Computed values

crystal, symmetry, method, result
AgScSrTe3, "Pnma, orthorhombic", r²SCAN+rVV10, field gradient Vzz (Sc) -1.20 ×10²¹ V/m²; field gradient's asymmetry (Sc) 0.27; quadrupole coupling size (Sc) 6.39 MHz; highest NQR line (Sc) 1.36 MHz
AlPd4Y5, "P4/mmm, tetragonal", r²SCAN, field gradient Vzz (Al) -1.32 ×10²¹ V/m²; field gradient's asymmetry (Al) 0.00; quadrupole coupling size (Al) 4.66 MHz; highest NQR line (Al) 1.40 MHz
At2GeLa2, "R-3m, rhombohedral", r²SCAN+rVV10, field gradient Vzz (La) -0.25 ×10²¹ V/m²; field gradient's asymmetry (La) 0.00; quadrupole coupling size (La) 1.23 MHz; highest NQR line (La) 0.263 MHz; field gradient Vzz (Ge) 0.46 ×10²¹ V/m²; field gradient's asymmetry (Ge) 0.00
Ca2IrSr, "Cmcm, orthorhombic", r²SCAN, field gradient Vzz (Sr) 4.66 ×10²¹ V/m²; field gradient's asymmetry (Sr) 0.05; quadrupole coupling size (Sr) 34.3 MHz; highest NQR line (Sr) 5.72 MHz; field gradient Vzz (Ca) 2.12 ×10²¹ V/m²; field gradient's asymmetry (Ca) 0.29
Bi3Y4, "I-43d, cubic", r²SCAN+rVV10, field gradient Vzz (Y) 0.67 ×10²¹ V/m²; field gradient's asymmetry (Y) 0.00; field gradient Vzz (Bi) 15.3 ×10²¹ V/m²; field gradient's asymmetry (Bi) 0.00; quadrupole coupling size (Bi) 156 MHz; highest NQR line (Bi) 26.1 MHz
AlF6K2Rb, "P21/c, monoclinic", r²SCAN, field gradient Vzz (Rb) -2.91 ×10²¹ V/m²; field gradient's asymmetry (Rb) 0.72; quadrupole coupling size (Rb) 9.39 MHz; highest NQR line (Rb) 5.08 MHz; field gradient Vzz (K) -1.41 ×10²¹ V/m²; field gradient's asymmetry (K) 0.80
CrI12Zr6, "R-3, rhombohedral", r²SCAN+rVV10, field gradient Vzz (Cr) 0.111 ×10²¹ V/m²; field gradient's asymmetry (Cr) 0.00; quadrupole coupling size (Cr) 0.404 MHz; highest NQR line (Cr) 0.202 MHz; field gradient Vzz (Zr) -3.26 ×10²¹ V/m²; field gradient's asymmetry (Zr) 0.88
Ga3RuSi2Y3, "P-62m, hexagonal", r²SCAN, field gradient Vzz (Y) 2.46 ×10²¹ V/m²; field gradient's asymmetry (Y) 0.24; field gradient Vzz (Ru) 2.67 ×10²¹ V/m²; field gradient's asymmetry (Ru) 0.00; quadrupole coupling size (Ru) 29.7 MHz; highest NQR line (Ru) 8.92 MHz
Cs2Gd2Bi2S, I4/mmm, r²SCAN+rVV10, field gradient Vzz (Cs) -3.76 ×10²¹ V/m²; field gradient's asymmetry (Cs) 0.00; quadrupole coupling size (Cs) 0.312 MHz; highest NQR line (Cs) 0.067 MHz; field gradient Vzz (Gd) -16.2 ×10²¹ V/m²; field gradient's asymmetry (Gd) 0.99
Ba2CdPaS5, "Cmc21, orthorhombic", r²SCAN+rVV10, field gradient Vzz (Cd) 17.9 ×10²¹ V/m²; field gradient's asymmetry (Cd) 0.41
Ag5Ga2Mg5, "C2/m, monoclinic", r²SCAN, field gradient Vzz (Ga) -4.53 ×10²¹ V/m²; field gradient's asymmetry (Ga) 0.09; quadrupole coupling size (Ga) 18.7 MHz; highest NQR line (Ga) 9.38 MHz
Sr2Cu4InGe3, P-4m2, r²SCAN, field gradient Vzz (Sr) 2.45 ×10²¹ V/m²; field gradient's asymmetry (Sr) 0.56; quadrupole coupling size (Sr) 18.1 MHz; highest NQR line (Sr) 2.93 MHz; field gradient Vzz (In) -11.0 ×10²¹ V/m²; field gradient's asymmetry (In) 0.00
PPd5V, "P4/mmm, tetragonal", r²SCAN, field gradient Vzz (V) 1.59 ×10²¹ V/m²; field gradient's asymmetry (V) 0.00; quadrupole coupling size (V) 1.99 MHz; highest NQR line (V) 0.427 MHz; field gradient Vzz (P) 1.21 ×10²¹ V/m²; field gradient's asymmetry (P) 0.00
AcO7Ta2Tl, "P4/mmm, tetragonal", r²SCAN, field gradient Vzz (Tl) 4.29 ×10²¹ V/m²; field gradient's asymmetry (Tl) 0.00; field gradient Vzz (Ac) 8.89 ×10²¹ V/m²; field gradient's asymmetry (Ac) 0.00; field gradient Vzz (Ta) -2.32 ×10²¹ V/m²; field gradient's asymmetry (Ta) 0.00
CaIn2SrZn2, "P-3m1, trigonal", r²SCAN, field gradient Vzz (In) 15.5 ×10²¹ V/m²; field gradient's asymmetry (In) 0.00; quadrupole coupling size (In) 290 MHz; highest NQR line (In) 48.3 MHz
Ba2GaMg6Zn, "R-3m, rhombohedral", r²SCAN, field gradient Vzz (Ga) -0.47 ×10²¹ V/m²; field gradient's asymmetry (Ga) 0.00; quadrupole coupling size (Ga) 1.96 MHz; highest NQR line (Ga) 0.981 MHz
B2Co5Sc3, "P4/mbm, tetragonal", r²SCAN, field gradient Vzz (B) 0.22 ×10²¹ V/m²; field gradient's asymmetry (B) 0.44; quadrupole coupling size (B) 0.215 MHz; highest NQR line (B) 0.111 MHz
MgCu4, I4/m, r²SCAN, field gradient Vzz (Mg) -0.20 ×10²¹ V/m²; field gradient's asymmetry (Mg) 0.00; quadrupole coupling size (Mg) 0.961 MHz; highest NQR line (Mg) 0.288 MHz; field gradient Vzz (Cu) 1.26 ×10²¹ V/m²; field gradient's asymmetry (Cu) 0.98
Ca2Cu2InPt5, "P4/mbm, tetragonal", r²SCAN, field gradient Vzz (Ca) -1.19 ×10²¹ V/m²; field gradient's asymmetry (Ca) 0.87; quadrupole coupling size (Ca) 1.17 MHz; highest NQR line (Ca) 0.231 MHz; field gradient Vzz (Cu) -5.53 ×10²¹ V/m²; field gradient's asymmetry (Cu) 0.33
Pb2Mg(BO3)2, C2/m, r²SCAN, field gradient Vzz (Pb) 14.2 ×10²¹ V/m²; field gradient's asymmetry (Pb) 0.75; field gradient Vzz (Mg) 1.43 ×10²¹ V/m²; field gradient's asymmetry (Mg) 0.19; quadrupole coupling size (Mg) 6.89 MHz; highest NQR line (Mg) 2.05 MHz
LaSnYb, "I4/mmm, tetragonal", r²SCAN, field gradient Vzz (La) 4.61 ×10²¹ V/m²; field gradient's asymmetry (La) 0.00; quadrupole coupling size (La) 23.0 MHz; highest NQR line (La) 4.92 MHz; field gradient Vzz (Sn) -1.12 ×10²¹ V/m²; field gradient's asymmetry (Sn) 0.00
H3La2O9P3, "Pnma, orthorhombic", r²SCAN, field gradient Vzz (La) 12.0 ×10²¹ V/m²; field gradient's asymmetry (La) 0.60; quadrupole coupling size (La) 59.6 MHz; highest NQR line (La) 12.3 MHz
AsGePt, "P21/c, monoclinic", r²SCAN, field gradient Vzz (Ge) 13.2 ×10²¹ V/m²; field gradient's asymmetry (Ge) 0.86; quadrupole coupling size (Ge) 62.7 MHz; highest NQR line (Ge) 9.80 MHz; field gradient Vzz (As) 5.93 ×10²¹ V/m²; field gradient's asymmetry (As) 0.71
RbTl2BiF6, P21/c, r²SCAN, field gradient Vzz (Rb) -4.74 ×10²¹ V/m²; field gradient's asymmetry (Rb) 0.15; quadrupole coupling size (Rb) 15.3 MHz; highest NQR line (Rb) 7.68 MHz; field gradient Vzz (Tl) -2.44 ×10²¹ V/m²; field gradient's asymmetry (Tl) 0.46